Calculations on Rb2Na4Ni2O5 (space group Pnnm) with r2SCAN+rVV10 yield a ρ_calc of 3.77 g/cm3 and an energy of cohesion of 3.65 eV/atom. With r2SCAN, we obtain for amorphous cobalt-zirconium-boron (59 at.% Co, 11 at.% Zr and 30 at.% B) (remark: a learned potential made the glass) a density d of 7.72 g/cm3.